Formula  Space group  System  Functional  Heat of formation [eV atom⁻¹]  measured
CuGaI4  I-42m  -  r²SCAN+rVV10  -0.45  -
Sr2H2IBr  P4mm  -  r²SCAN+rVV10  -1.50  -
ordered ScSe0.25S0.75  Pm-3m  -  PET-OMAD-S (machine-learned potential)  -1.93  -
perovskite CaTaO2N  -  -  DFT-PBE  -2.34  -
Sc3PdGa5  P-62m  without spin polarization  DFT (r2SCAN)  -0.79  -
NaInSe2  R-3m  -  PET-OMAD-S (machine-learned potential)  -0.80  -
NaLiTaNbO6  R3  -  DFT-PBEsol  -2.66  -
Mn2CrO6  P1  -  r²SCAN+U  -1.89  -
NaCuRu2O6  C2/m  -  r²SCAN+rVV10  -1.14  -
AlTiO3  R32  without spin polarization  DFT (r2SCAN)  -3.15  -
AuIn2  Fm-3m  -  DFT-PBE  -0.18  formation enthalpy -18 kcal/mol, or -0.26 eV/atom (298.15 K)
LiBeF3  P-421c  without spin polarization  r²SCAN+rVV10  -3.36  LiBeF3 (phase not stated): formation enthalpy -394.8 kcal/mol (298 K)
Hg4ZrCl5  Amm2  -  r²SCAN+D4  -1.19  -
SmMn3Sb3  Cmcm  -  DFT (r2SCAN)  -0.43  -
AgHgSbI6  R3  -  r²SCAN+rVV10  -0.32  -
Cu3BSe3  R3c  -  DFT (r2SCAN)  -0.07  -